{"compound": "ordered Zr1.5Ti0.5Cu", "space_group": "P4mm", "method": "r²SCAN", "bulk modulus B_0 [GPa]": 117}
{"compound": "LaSi5", "space_group": "Immm", "method": "r²SCAN", "bulk modulus B_0 [GPa]": 83}